## La$_2$GaP [Cmcm, No. 63]
r2SCAN results
maximum phonon energy: 32 meV